compound; space group; functional; remark; net moment per formula unit [μB]
Ni₃Cu₂Ga; P4/mmm; r2SCAN meta-GGA; -; 0.00
Ga16AlSn7O39F; Pm; r2SCANh; -; 0.00
Na7EuGa6AlGe5O24(BH4)2; P1; r2SCAN meta-GGA; the magnetic order is undecided; 7.00
Ta2MoFe6; P63/mmc; r2SCAN meta-GGA; -; 14.14
TaMnZn; R3̄m; r2SCAN meta-GGA; -; 0.00
LiZnAs; P6₃mc; r2SCAN meta-GGA; -; 0.00
La₄Ru₂MnFeSi₄; I4̄2m; WC; another spin order may be lower; 2.24
Er₂UPt₉; P4/mmm; r2SCAN meta-GGA; "4f moments left out; the magnetic order is undecided"; 0.00